First-principles data

formula & space group & theory & result \\
\hline
Ta$_5$Cu & Cmmm & HSE06 & unit cell volume 206.3 Å³; number of atoms in the cell 12 \\
K$_3$TiV$_2$O$_8$ & C2/m & r2SCAN+U & unit cell volume 413.0 Å³; number of atoms in the cell 28; volume per atom 14.75 Å³ \\
TaTi$_4$WRu$_6$ & Imm2 & PBEsol & unit cell volume (24 atoms) 346.8 Å³; volume per atom 14.45 Å³ \\
Ta$_4$WRu$_3$ & P4/mmm & HSE06 & unit cell volume 127.1 Å³; number of formula units Z 1 \\
Ca$_5$(BO$_3$)$_3$F & Cm & PBE+D3 & unit cell volume 453.6 Å³; number of atoms in the cell 36; volume per atom 12.60 Å³ \\
YHfNi$_4$Ga$_2$ & P$\bar{6}$m2 & PBEsol & unit cell volume 118.9 Å³; number of formula units Z 1 \\
Mn$_2$CdP$_2$ & P$\bar{3}$m1 & r2SCAN & unit cell volume (Z = 1) 91.25 Å³ \\
Cs2PdI6 & I4/mmm & HSEsol & unit cell volume 727.4 Å³; number of atoms in the cell 18 \\